Simulation summary

Compound	Symmetry	Functional	Remark	Ratio of bulk to shear moduli (K/G)	Longitudinal sound velocity [km/s]	Speed of sound (transverse waves) [km/s]	Mean acoustic wave velocity [km/s]	TD [K]	κ_min [W m-1 K-1]	experiment
triclinic NiMn₂Fe₃(PO₄)₆	P1, #1	r2SCAN+U	-	2.49	7.09	3.63	4.06	531	1.5	-
tetragonal CsRbIn₂Pb₂	P4mm, #99	r2SCAN meta-GGA	metallic, and in good metals electrons carry most of the heat	1.88	2.07	1.16	1.29	113	0.21	-
tetragonal ScRu₂Ge	P4/mmm, #123	r2SCAN meta-GGA	metallic, and in good metals electrons carry most of the heat	2.28	5.89	3.10	3.47	423	1.1	-
diamond cubic elemental tin	-	r2SCAN meta-GGA	-	1.67	3.72	2.15	2.39	216	0.41	Debye temperature 210 K (gray); Sn (I41/amd): longitudinal speed of sound 3320 m/s (298 K, rolled), transverse speed of sound 1.61 km/s
orthorhombic Cs₃InBi₂	Ibam, #72	r2SCAN+rVV10	-	1.93	1.90	1.05	1.17	96	0.17	-
monoclinic trimanganese bis(orthophosphate)	P2₁/c, #14	r2SCAN+U	-	2.60	5.63	2.84	3.18	398	1.1	-
Sr3Mg4Ga4	Immm	r2SCAN meta-GGA	metallic, and in good metals electrons carry most of the heat	1.54	4.42	2.60	2.89	291	0.61	-
C11H18O4	P21	r2SCAN+rVV10	-	1.94	3.81	2.11	2.35	348	1.1	-
orthorhombic TaNi₂Ir	Amm2, #38	r2SCAN meta-GGA	metallic, and in good metals electrons carry most of the heat	2.36	5.28	2.75	3.07	388	1.1	-
Co4RhPd	F-43m	r2SCAN meta-GGA	metallic, and in good metals electrons carry most of the heat	2.53	5.62	2.86	3.21	414	1.2	-
tetragonal LaPd₅Au₂	I4/mmm, #139	r2SCAN meta-GGA	metallic, and in good metals electrons carry most of the heat	3.79	3.79	1.67	1.89	217	0.59	-
tetragonal Ti₂Pt₂Au	P4/mbm, #127	r2SCAN meta-GGA	metallic, and in good metals electrons carry most of the heat	4.15	4.19	1.79	2.02	237	0.67	-
triclinic Co(H₃PO₄)₂(H₂PO₄)₂	P1̄, #2	r2SCAN+U+rVV10	-	1.89	4.85	2.70	3.01	426	1.3	-
tetragonal Sr₂TaIr₄Ge₃	P4̄m2, #115	r2SCAN meta-GGA	metallic, and in good metals electrons carry most of the heat	2.35	4.19	2.19	2.45	272	0.66	-
monoclinic Hg₂AsF₆	C2/m, #12	r2SCAN+rVV10	metallic, and in good metals electrons carry most of the heat	3.42	2.30	1.06	1.19	141	0.39	-
triclinic CuRuF₆	P1̄, #2	r2SCAN meta-GGA	-	1.35	3.76	2.30	2.53	326	0.87	-
rhombohedral lanthanum oxide fluoride	-	r2SCAN meta-GGA	-	2.22	5.62	2.98	3.33	394	1.0	-
ZrTi5N4	C2/m	r2SCAN meta-GGA	metallic, and in good metals electrons carry most of the heat	1.76	8.32	4.74	5.26	687	1.9	-
tetragonal Ca₂MgRh₂	P4/mbm, #127	r2SCAN meta-GGA	metallic, and in good metals electrons carry most of the heat	2.07	4.68	2.54	2.83	305	0.71	-
trigonal CsScGeCl₆	P312, #149	r2SCAN+rVV10	-	4.90	2.97	1.19	1.35	125	0.29	-
monoclinic manganese(II) metavanadate	C2/m, #12	r2SCAN+U	-	1.44	4.58	2.75	3.04	385	1.0	-
tetragonal NdCo₂B₂	I4/mmm, #139	r2SCAN meta-GGA	metallic, and in good metals electrons carry most of the heat	1.52	6.16	3.64	4.03	516	1.4	-
tetragonal Au₂Al₂Bi	I4/mmm, #139	r2SCAN meta-GGA	metallic, and in good metals electrons carry most of the heat	3.12	3.59	1.70	1.91	209	0.53	-
monoclinic Y₃IrI₃	P2₁/m, #11	r2SCAN+rVV10	metallic, and in good metals electrons carry most of the heat	1.54	2.91	1.71	1.90	178	0.35	-